Computed values

* Mn3Al8O18 (space group R-3): r2SCAN+U, quasi-harmonic to first order, at constant pressure, with the electrons' part, if any heat capacity at constant pressure at 300 K by r2SCAN+U 478 J/(mol K)